Calculated properties

LiMn2Fe2(PO4)4 in Pm / r2SCAN+U / mean Bader charge (Li) 0.91 e / mean Bader charge (Mn) 1.77 e / mean Bader charge (Fe) 2.02 e / mean Bader charge (P) 3.87 e / mean Bader charge (O) -1.50 e
ThCo2SiC in Cmcm / DFT (r2SCAN) / mean Bader charge (Th) 1.97 e / mean Bader charge (Co) -0.14 e / mean Bader charge (Si) -0.30 e / mean Bader charge (C) -1.40 e
U6Ni in I4/mcm / DFT (r2SCAN) / mean Bader charge (U) 0.15 e / mean Bader charge (Ni) -0.88 e
Sr6Cu3N5 in P42mc / DFT (r2SCAN) / mean Bader charge (Sr) 1.41 e / mean Bader charge (Cu) 0.08 e / mean Bader charge (N) -1.74 e
Sc5TeSe4 in Immm / DFT (r2SCAN) / mean Bader charge (Sc) 1.56 e / mean Bader charge (Te) -1.45 e / mean Bader charge (Se) -1.59 e
CdCl2·H2O in Cmcm / r2SCAN+rVV10 / mean Bader charge (Cd) 1.25 e / mean Bader charge (O) -1.23 e / mean Bader charge (H) 0.63 e / mean Bader charge (Cl) -0.64 e
CuMoC2O4NH5 in P-1 / DFT (r2SCAN) / mean Bader charge (N) -1.10 e / mean Bader charge (H) 0.14 e / mean Bader charge (Cu) 1.22 e / mean Bader charge (Mo) 2.70 e / mean Bader charge (C) 0.30 e / mean Bader charge (O) -1.04 e
CaMgIr in Pnma / DFT (r2SCAN) / mean Bader charge (Ca) 1.31 e / mean Bader charge (Mg) 1.47 e / mean Bader charge (Ir) -2.78 e
Hf3Fe4As4 in Pm / DFT (r2SCAN) / mean Bader charge (Hf) 1.54 e / mean Bader charge (Fe) 0.12 e / mean Bader charge (As) -1.28 e
Sr2FeCrO6 in P1 / r2SCAN+U / mean Bader charge (Sr) 1.63 e / mean Bader charge (Fe) 1.92 e / mean Bader charge (Cr) 2.19 e / mean Bader charge (O) -1.23 e
Ti4IrC2 in Cmcm / DFT (r2SCAN) / mean Bader charge (Ti) 1.54 e / mean Bader charge (Ir) -2.17 e / mean Bader charge (C) -1.99 e
Mo5MnRh6 in Cmmm / DFT (r2SCAN) / mean Bader charge (Mo) 0.68 e / mean Bader charge (Mn) 0.68 e / mean Bader charge (Rh) -0.68 e
CH9Cl2N5 in P21/c / r2SCAN+rVV10 / mean Bader charge (C) 1.80 e / mean Bader charge (H) 0.48 e / mean Bader charge (N) -0.93 e / mean Bader charge (Cl) -0.75 e
Rb5ICl4 in C2/m / r2SCAN+rVV10 / mean Bader charge (Rb) 0.85 e / mean Bader charge (I) -0.80 e / mean Bader charge (Cl) -0.86 e
Sr3Ga2Si3 in Cmcm / DFT (r2SCAN) / mean Bader charge (Sr) 1.32 e / mean Bader charge (Ga) -0.58 e / mean Bader charge (Si) -0.94 e
HfFeB2 in Pnma / DFT (r2SCAN) / mean Bader charge (Hf) 1.77 e / mean Bader charge (Fe) -0.08 e / mean Bader charge (B) -0.85 e